First-principles data

| compound | symmetry | case | functional | thermoelectric power from AMSET for 10¹⁹ holes/cm³ at room temperature [μV K⁻¹] | maximum p-type power factor at room temperature from AMSET [μW/(cm K²)] | maximum p-type power factor along the best axis at room temperature from AMSET [μW/(cm K²)] | AMSET p-type PF_best/PF_worst at room temperature and the optimal doping for the best axis | peak p-type ZT at room temperature with an assumed lattice thermal conductivity |
|---|---|---|---|---|---|---|---|---|
| TiRuTe | F-43m | temperature: 300, bands: hse06, carriers: holes, doping: 19 | AMSET without the carriers' screening of phonons (r2SCAN's bands fitted to HSE06's, with spin-orbit coupling) | 345 | 22.0 | 22.0 | 1.0 | 0.40 |
| PbIn3Ni4TiZr3Li3 | Cm, no. 8 | temperature: 300, bands: hse06, carriers: holes, doping: 19 | AMSET without the carriers' screening of phonons (r2SCAN's bands fitted to HSE06's, with spin-orbit coupling) | 380 | 41.0 | 50.3 | 1.6 | 0.76 |